First-principles data

| Formula | Space group | Functional | Result |
|---|---|---|---|
| LaGe | Pnma | r²SCAN | La 5d electron count per atom (filled states) 2.2; centroid of the occupied La 5d PDOS (E_F = 0) -1.87 eV; La 4f electron count per atom (filled states) 0.1; centroid of the occupied La 4f PDOS (E_F = 0) -1.57 eV; Ge 4s electron count per atom (filled states) 1.3; centroid of the occupied Ge 4s PDOS (E_F = 0) -8.35 eV |
| double perovskite Sr2CuTeO6 | - | r²SCAN | Cu 3d electron count per atom (filled states) 9.2; centroid of the occupied Cu 3d PDOS (E_VBM = 0) -2.20 eV; Te 5s electron count per atom (filled states) 0.7; centroid of the occupied Te 5s PDOS (E_VBM = 0) -9.95 eV; Te 5p electron count per atom (filled states) 1.2; centroid of the occupied Te 5p PDOS (E_VBM = 0) -6.03 eV |